Simulation summary

Mg0.643Cd0.357SiAs2 (I-42d), random solid solution by hybrid DFT (HSE06) -> bandgap calculated with spin–orbit coupling (SOC) 1.74 eV